Computed values

Calculations on GaZrCo2 in P63/mmc, hexagonal with DFT-r2SCAN yield a mean Bader basin volume (Co) of 14.9 Å³, a mean Bader basin volume (Zr) of 13.6 Å³ and a mean Bader basin volume (Ga) of 15.6 Å³.
With DFT-r2SCAN, we obtain for TiAg3S4 in I-42m, tetragonal a mean Bader basin volume (Ag) of 21.4 Å³, a mean Bader basin volume (Ti) of 10.5 Å³ and a mean Bader basin volume (S) of 26.8 Å³.
Calculations on RhCaTeO6 in P312, trigonal with DFT-r2SCAN yield a mean Bader basin volume (Ca) of 12.3 Å³, a mean Bader basin volume (Rh) of 11.0 Å³, a mean Bader basin volume (Te) of 8.7 Å³ and a mean Bader basin volume (O) of 14.1 Å³.
With DFT-r2SCAN, we obtain for TiScN2 in R-3m, rhombohedral a mean Bader basin volume (Sc) of 8.5 Å³, a mean Bader basin volume (Ti) of 7.8 Å³ and a mean Bader basin volume (N) of 12.4 Å³.
Calculations on Ca2TaMoO6 in P21/c with r2SCAN+U yield a mean Bader basin volume (Ca) of 11.5 Å³, a mean Bader basin volume (Mo) of 12.2 Å³, a mean Bader basin volume (Ta) of 8.9 Å³ and a mean Bader basin volume (O) of 13.1 Å³.